DFT results

r2SCAN+rVV10 predicts that CsCaSiTe3 (P-31m) has a G-modulus of 12 GPa and a Young's modulus of 30 GPa.
r2SCAN with HSE06 band edges predicts that a vacancy on the Sc sublattice in yttrium scandium nitride (Y2ScN3) (P-3m1) (in the growth that favours it most) has a formation energy (charge +3, Fermi level at VBM) of 5.29 eV, a formation energy (charge -2, Fermi level at VBM) of 7.84 eV and a formation energy (charge -3, Fermi level at VBM) of 7.89 eV.
r²SCAN predicts that intermetallic Hf3Pd2Zn3 (P-62m) has a ρλ along the worst axis of 20.6 ×10⁻¹⁶ Ω m².
r²SCAN predicts that the (100) surface of intermetallic Tb5Tl3 (I4/mcm) (Tb termination above Tl) has a change in distance of the outermost Tb atoms from the slab midplane on relaxation of -0.16 angstrom.
r2SCAN and HSE06 predicts that barium holmium ruthenium oxide (Ba2HoRuO6) (Fm-3m) has a frequency of the most intense IR-active phonon of 535 cm⁻¹, an IR intensity of the most intense mode of 6757 km/mol, a sum of infrared (IR) band intensities of 12810 km/mol and a highest longitudinal-optic (LO) polar mode frequency of 718 cm⁻¹.
r2SCAN+U gives radium nickel fluoride (RaNi2F6) (P-31m) a volume per atom of 16 A^3/atom.
r²SCAN gives intermetallic Mg3Ga3Sn (P63/m) a total DOS at the Fermi energy calculated with SOC of 0.39 per eV per atom.
r2SCAN+SOC predicts that Hg2Sn2Se3Te (Amm2) (remark: doubtful: it includes the strain energy of another functional's geometry) has a formation enthalpy of -0.2 eV per atom.
r2SCAN+U shifted to the HSE06 gap gives BaAcFeO4 (I4mm) a n(0) of 2.12, an electronic dielectric constant of 4.50, a refractive index at 589 nm of 2.19, a long-wavelength birefringence of 0.007, a birefringence at 589 nm of 0.005 and a V-number of 22.
r²SCAN predicts that strontium magnesium aluminum nitride (SrMg2Al2N4) (Cm) has a n (E ∥ b) of 2.159, an index of refraction (polarization at polar angle 34° from z, azimuth 180° from x) of 2.206 and an index of refraction (polarization at polar angle 56° from z, azimuth 0° from x) of 2.223.
r²SCAN predicts that AuGaAl (F-43m) has a stiffness matrix element C11 of 136 GPa, a stiffness matrix element C12 of 97.7 GPa and a stiffness matrix element C44 of 42.8 GPa.
r2SCAN+rVV10 gives the MnAs(10-11)/BeS(110) interface (remark: this method failed a lab check: work of separation) a separation work of 0.62 J m⁻².
r2SCAN+rVV10 gives manganese tin telluride (MnSnTe2) (R-3m) (remark: metallic, and in good metals electrons carry most of the heat) a bulk/shear modulus ratio of 1.89, a speed of longitudinal sound waves of 3.68 km/s, a transverse acoustic velocity of 2.05 km/s, an average sound velocity of 2.28 km/s, a θ_Debye of 224 K and a glass limit of κ_lat of 0.47 W/mK.
r²SCAN predicts that magnesium cobalt boride (Mg2CoB6) (Pbam) has a shortest B–B distance of 1.68 angstrom, a nearest-neighbour Co–B distance of 2.16 angstrom and a nearest-neighbour Mg–B distance of 2.38 angstrom.
r2SCAN with HSE06 band edges gives Li on Sr's site in Ba2SrSeO6 (Fm-3m) (in the growth that favours it most) an energy of defect formation with the Fermi level at the gap centre of -0.25 eV.
r2SCAN with HSE06 band edges gives a vacancy on the Sn sublattice in tin tantalum oxide (SnTaO3) (C2) (site 2a at 0 0.33 0, in the growth that favours it most) (remark: further charges may be stable; From another starting structure this defect rearranged the whole cell, so a lower form exists, its energies are upper limits, and its levels may be wrong) a formation energy (charge +2, Fermi level at VBM) of 0.80 eV, a formation energy (charge +1, Fermi level at VBM) of 0.86 eV and a formation energy (charge 0, Fermi level at VBM) of 0.92 eV.
r²SCAN gives Ra4Bi2RhIrO10 (C2) a formation enthalpy of -1.8 eV per atom.
r2SCAN+rVV10 gives C2/c BiO2(11-1) on I4/mmm CaO2(001) a separation work of 0.561 J m⁻², a shortest interatomic distance across the interface of 2.31 angstrom and an interfacial dipole energy of -0.401 eV.
r2SCAN+U gives copper iron chromium oxide (Cu2FeCrO4) (P-3m1) a slope of Eg versus pressure of -4.3 meV/GPa, a theoretical volume deformation potential of the band gap aV of 0.68 eV, a theoretical direct-gap volume deformation potential aV of 0.68 eV, a logarithmic volume derivative of the magnetic moment of 0.13 and a bulk modulus of elasticity of 158 GPa.
HSE predicts that a neutral W interstitial in YWN3 (Cmcm) (30-atom cell) (remark: doubtful) has a theoretical largest eigenvalue gap in the neighborhood of the Fermi level of 1.002 eV.
r²SCAN gives the (31-1) surface of Co3In2O8 (C2/m) (ending in 2 O over Co) a change in distance of the outermost O atoms from the slab midplane on relaxation of 0.02 angstrom.
HSE06+SOC gives conduction electrons in barium magnesium silicide (BaMgSi) (Pnma) a maximum S²σ/τ at 300 K of 6.9 ×10¹⁰ W/(m K² s), a maximum S²σ/τ at 600 K of 24 ×10¹⁰ W/(m K² s) and a maximum S²σ/τ at 900 K of 43 ×10¹⁰ W/(m K² s).
r²SCAN gives SrAlO(BO3) (Pccn) an avg. Bader charge (Sr) of 1.67 e, an avg. Bader charge (Al) of 2.56 e, an avg. Bader charge (B) of 2.42 e and an avg. Bader charge (O) of -1.66 e.
r²SCAN gives IrOs2SbTe5 (Pnma) a formation enthalpy of -0.2 eV per atom.
r2SCAN with hybrid band edges predicts that an a-B0.6Y0.4O1.5/4H-SiC stack (remark: a learned potential made the glass) has a hole barrier height of 2.805 eV.
r²SCAN predicts that intermetallic Mg4In5Sn2 (P2/m) (remark: metallic, and in good metals electrons carry most of the heat) has a bulk/shear modulus ratio of 3.18, a speed of longitudinal sound waves of 3.35 km/s, a transverse acoustic velocity of 1.58 km/s, an average sound velocity of 1.78 km/s, a θ_Debye of 183 K and a glass limit of κ_lat of 0.43 W/mK.
HSE06+SOC gives electrons in Ca3C3Se (P-6m2) a thermopower at 900 K for a doping level of 1e+18 cm⁻³ of -770 μV/K, a thermopower at 900 K for a doping level of 1e+19 cm⁻³ of -571 μV/K, a thermopower at 900 K for a doping level of 1e+20 cm⁻³ of -373 μV/K and a thermopower at 900 K for a doping level of 1e+21 cm⁻³ of -175 μV/K.
r²SCAN predicts that CuInW2O8 (C2/c) has a G-modulus of 52.8 GPa, a Young's modulus of 140 GPa, a Poisson's ratio ν of 0.33, a theoretical density of 8.06 g cm⁻³, a bulk modulus of elasticity of 132 GPa and a universal anisotropy factor AU of 0.49.
r²SCAN predicts that La4CuAlAs2F2 (P63/mmc) has a volume per atom of 24 A^3/atom.
r2SCAN+rVV10 with HSE06 band edges gives Cl vacancy in C14H14Cl2N4Zn (P21) (site 2a at 0.08 0.18 0.37) a (+1/0) donor level above the valence band of 3.31 eV, a (+1/0) donor level below the conduction band of 1.97 eV, a (0/-1) acceptor level above the valence band of 4.12 eV and a (0/-1) acceptor level below the conduction band of 1.16 eV.
HSE predicts that calcium phosphide (CaP) (P-62m) has a theoretical largest eigenvalue gap in the neighborhood of the Fermi level of 1.023 eV and a theoretical HOMO-LUMO gap of 1.023 eV.
r²SCAN gives magnesium manganese selenide (MgMnSe2) (P-4m2) (at 6 GPa) a maximum local spin moment of 4.259 μB.